Calculated properties

Calculations on Ba2CuTeO6 in I4/mmm with r²SCAN yield a phonon entropy at 50 K of 19 J/(mol K), a phonon entropy at 100 K of 70 J/(mol K), a phonon entropy at 200 K of 167 J/(mol K), a phonon entropy at 298 K of 242 J/(mol K), a phonon entropy at 600 K of 398 J/(mol K) and a phonon entropy at 1000 K of 521 J/(mol K).

With r²SCAN, we obtain for TiAl2 in No. 141 a phonon entropy at 50 K of 1.5 J/(mol K), a phonon entropy at 100 K of 11.4 J/(mol K), a phonon entropy at 200 K of 40.5 J/(mol K), a phonon entropy at 298 K of 64.8 J/(mol K), a phonon entropy at 600 K of 113.4 J/(mol K) and a phonon entropy at 1000 K of 150.6 J/(mol K).

With r²SCAN, we obtain for GdVO4 in I41/a a phonon entropy at 50 K of 7.2 J/(mol K), a phonon entropy at 100 K of 29.4 J/(mol K), a phonon entropy at 200 K of 77.4 J/(mol K), a phonon entropy at 298 K of 117.6 J/(mol K), a phonon entropy at 600 K of 205.2 J/(mol K) and a phonon entropy at 1000 K of 277.8 J/(mol K).

With r²SCAN+U, we obtain for Ca2MnTa2O8 in No. 15 a phonon entropy at 50 K of 22 J/(mol K), a phonon entropy at 100 K of 73 J/(mol K), a phonon entropy at 200 K of 181 J/(mol K), a phonon entropy at 298 K of 272 J/(mol K), a phonon entropy at 600 K of 468 J/(mol K) and a phonon entropy at 1000 K of 625 J/(mol K).

With r²SCAN+rVV10, we obtain for cadmium selenide (CdSe) in No. 176 a phonon entropy at 50 K of 20.2 J/(mol K), a phonon entropy at 100 K of 41.8 J/(mol K), a phonon entropy at 200 K of 71.4 J/(mol K), a phonon entropy at 298 K of 90.4 J/(mol K), a phonon entropy at 600 K of 124.6 J/(mol K) and a phonon entropy at 1000 K of 150.0 J/(mol K). In experiments on CdSe (α, P63mc), the standard entropy is 84.1 J/(mol K) (298.15 K, second-law evaluation of vapour pressures, Knudsen torsion effusion).

Calculations on alpha-AgGaO2 in R-3m with r²SCAN yield a phonon entropy at 50 K of 7.6 J/(mol K), a phonon entropy at 100 K of 24.8 J/(mol K), a phonon entropy at 200 K of 59.2 J/(mol K), a phonon entropy at 298 K of 88.0 J/(mol K), a phonon entropy at 600 K of 149.2 J/(mol K) and a phonon entropy at 1000 K of 198.0 J/(mol K).

Calculations on TaNiTe5 in No. 63 with r²SCAN+rVV10 yield a phonon entropy at 50 K of 39.2 J/(mol K), a phonon entropy at 100 K of 110.6 J/(mol K), a phonon entropy at 200 K of 213.5 J/(mol K), a phonon entropy at 298 K of 280.0 J/(mol K), a phonon entropy at 600 K of 399.7 J/(mol K) and a phonon entropy at 1000 K of 487.9 J/(mol K).

Calculations on cubic perovskite CsHgF3 with r²SCAN yield a phonon entropy at 50 K of 38.5 J/(mol K), a phonon entropy at 100 K of 92.0 J/(mol K), a phonon entropy at 200 K of 163.5 J/(mol K), a phonon entropy at 298 K of 209.5 J/(mol K), a phonon entropy at 600 K of 294.0 J/(mol K) and a phonon entropy at 1000 K of 357.5 J/(mol K).

With r²SCAN+rVV10, we obtain for benzonitrile (C7H5N) in No. 7 a phonon entropy at 50 K of 20 J/(mol K), a phonon entropy at 100 K of 49 J/(mol K), a phonon entropy at 200 K of 99 J/(mol K), a phonon entropy at 298 K of 140 J/(mol K), a phonon entropy at 600 K of 254 J/(mol K) and a phonon entropy at 1000 K of 370 J/(mol K).

Calculations on TiPtSi in No. 62 with r²SCAN yield a phonon entropy at 50 K of 6.0 J/(mol K), a phonon entropy at 100 K of 23.1 J/(mol K), a phonon entropy at 200 K of 56.1 J/(mol K), a phonon entropy at 298 K of 81.3 J/(mol K), a phonon entropy at 600 K of 130.2 J/(mol K) and a phonon entropy at 1000 K of 167.7 J/(mol K).

Calculations on SrHo2S4 in No. 62 with r²SCAN yield a phonon entropy at 50 K of 25.2 J/(mol K), a phonon entropy at 100 K of 79.1 J/(mol K), a phonon entropy at 200 K of 169.4 J/(mol K), a phonon entropy at 298 K of 231.7 J/(mol K), a phonon entropy at 600 K of 349.3 J/(mol K) and a phonon entropy at 1000 K of 437.5 J/(mol K).

With r²SCAN+rVV10, we obtain for Bi4GeTe6S in No. 164 a phonon entropy at 50 K of 120 J/(mol K), a phonon entropy at 100 K of 272 J/(mol K), a phonon entropy at 200 K of 463 J/(mol K), a phonon entropy at 298 K of 580 J/(mol K), a phonon entropy at 600 K of 786 J/(mol K) and a phonon entropy at 1000 K of 938 J/(mol K).